DFT results

Calculations on a Cu<sub>3</sub>Ge(100) slab (space group No. 139) (14.7-Å-thick slab) with HSE (remark: doubtful: it includes the strain energy of another functional's geometry) yield a surface formation energy of 1.22 J/m².

Calculations on Sc<sub>5</sub>YN<sub>6</sub> (space group No. 12) with r2SCAN + SOC (remark: The undoped crystal's own electrons and holes change the coefficient by 10 μV/K or more up to 10¹⁹ per cm³ at 600 K and up to 10²⁰ at 900 K, and the second set's often at heavier doping and lower temperature too. Those values, of which some even have their sign reversed, hang on the gap, and on giving electrons and holes the same relaxation time. r2SCAN usually makes a gap too narrow. HSE06 gives these bands a gap of 0.94 eV) yield a relaxation-time-normalized conductivity at 300 K (undoped, third-highest principal value) of 0.0020 ×10¹⁸ per Ω m s, a relaxation-time-normalized conductivity at 600 K (undoped, third-highest principal value) of 0.23 ×10¹⁸ per Ω m s and a relaxation-time-normalized conductivity at 900 K (undoped, third-highest principal value) of 1.4 ×10¹⁸ per Ω m s.